DFT results

BEEF-vdW predicts that CaLiLuIn (No. 216) has a cell volume (Z = 4) of 426.4 Å³.
MS-B86bl gives V6PdSi (Pm-3) a cell volume of 106.3 Å³ and a number of atoms in the cell of 8.
SCAN+rVV10 predicts that Si7C (No. 38) has a cell volume (16 atoms) of 276.4 Å³.
r²SCAN+U+rVV10 predicts that KFeCl4 (No. 52) has a cell volume (Z = 4) of 670.6 Å³ and a volume per atom of 27.94 Å³.
HSE06+D3 predicts that Zn4Ga7O4N7HF (No. 31) has a cell volume (Z = 2) of 529.4 Å³ and a volume per atom of 11.03 Å³.
DFT-PBE predicts that ScGaN2 (P3m1) has a cell volume of 52.74 Å³ and a number of atoms in the cell of 4.
SevenNet-l3i5+D3(BJ) (machine-learned potential) predicts that ScAlTaNbO8 (No. 8) has a cell volume (24 atoms) of 311.2 Å³.
r²SCAN+rVV10 predicts that Tl2SeCl6 (No. 225) has a cell volume of 935.3 Å³, a number of atoms in the cell of 36 and a volume per atom of 25.98 Å³.
MACE-MPA-0 (machine-learned potential) predicts that Hf4CO3 (No. 123) has a cell volume (8 atoms) of 94.69 Å³.
MS2 gives Sr2ZnSi (No. 38) a cell volume of 236.7 Å³ and a number of formula units Z of 2.
PET-OMat-S (machine-learned potential) gives Y2GaP (No. 12) a cell volume of 195.3 Å³ and a number of formula units Z of 2.
PET-MAD-S 1.6 (machine-learned potential) gives Sc2Hf2Ir3 (No. 12) a cell volume (Z = 2) of 265.9 Å³.
r²SCAN+D3 predicts that Tl6SeI4 (No. 128) has a cell volume (Z = 2) of 822.6 Å³.
DFT (LDA) predicts that SrCa2S3 (No. 164) has a cell volume of 137.9 Å³ and a number of atoms in the cell of 6.
r²SCAN+D3(BJ) predicts that TiGeSi2O8 (No. 71) has a cell volume of 210.1 Å³ and a number of atoms in the cell of 24.
DFT-r2SCAN gives Li3Rh2PuS6 (No. 12) a cell volume (Z = 2) of 410.4 Å³.
DFT-PBE gives RbTlLuF5 (No. 20) a cell volume (Z = 4) of 619.2 Å³.
DFT-r2SCAN predicts that Pt5B2 (No. 15) has a cell volume of 362.9 Å³ and a number of formula units Z of 4.
DFT-PBEsol predicts that SrPd2Pb2 (No. 129) has a cell volume of 244.8 Å³, a number of formula units Z of 2 and a volume per atom of 24.48 Å³.
SevenNet-l3i5 (machine-learned potential) predicts that Pt2Fe5Pd3 (P2/m) has a cell volume (Z = 1) of 139.5 Å³.
DFT-r2SCAN predicts that ScHf4S8 (No. 166) has a cell volume (hexagonal axes) of 811.6 Å³ and a number of formula units Z of 3.
r²SCAN+U predicts that KFe2Ge4O11(OH) (No. 2) has a cell volume (40 atoms) of 430.0 Å³.
DFT-r2SCAN predicts that zincblende BeSe has a cell volume of 137.9 Å³ and a number of formula units Z of 4.
PET-OMat-S (machine-learned potential) gives Ta3AgAu2 (No. 12) a cell volume (12 atoms) of 210.7 Å³.
MACE-MPA-0 (machine-learned potential) predicts that Mn4PdNi (No. 38) has a cell volume of 147.0 Å³ and a number of formula units Z of 2.
DFT-r2SCAN predicts that Ti5TaCo4 (No. 123) has a cell volume of 141.9 Å³, a number of atoms in the cell of 10 and a volume per atom of 14.19 Å³.
DFT-PBE gives NiCoIn (No. 194) a cell volume of 84.70 Å³ and a number of formula units Z of 2.
DFT-PBEsol gives Nb2AsP (No. 8) a cell volume (16 atoms) of 261.3 Å³.
DFT-PBEsol gives Ge3Pb3C2 (No. 8) a cell volume of 333.9 Å³, a number of formula units Z of 2 and a volume per atom of 20.87 Å³.
PET-OMat-S+D3(BJ) (machine-learned potential) predicts that SrCaMgP2 (No. 36) has a cell volume of 477.5 Å³ and a number of atoms in the cell of 20.
PET-MAD-S 1.6 (machine-learned potential) predicts that RuAsSe (No. 14) has a cell volume of 212.3 Å³ and a number of formula units Z of 4.
MACE-MPA-0 (machine-learned potential) gives TaMo (No. 65) a cell volume of 67.23 Å³ and a number of atoms in the cell of 4.